Formula & Theory & Shortest distance across [Å] & Interface dipole [eV] \\
\hline
D8m V$_5$Si$_3$(110)/zircon-type GdVO$_4$(100) interface & r2SCAN+rVV10 & 1.91 & -0.38 \\